First-principles data

r2SCAN run on CsK2ScF6 in No. 14 finished: average electron effective mass = 0.61 m_0
rev-vdW-DF2 run on In2Ga4SeS5 in Cm, +5.4% shear strain between [010] and [100] finished: average electron effective mass = 0.15 m_0
r2SCAN run on KFe2S2 in I4/mmm finished: average electron effective mass = 4.20 m_0
r2SCAN run on GdBi3V4O16 in No. 21 finished: average electron effective mass = 2.20 m_0
HSE03 run on Pb2GeBr6 in No. 162, atomically thin sheet, thickness of 4 layers finished: average electron effective mass = 0.34 m_0
r2SCAN run on Tb3CuSnSe7 in No. 173 finished: average electron effective mass = 0.55 m_0
r2SCAN run on CoGa2IO8 in No. 65 finished: average electron effective mass = 0.52 m_0
r2SCAN+rVV10 run on C16H36Ag2N4O5 in No. 5 finished: average electron effective mass = 1.90 m_0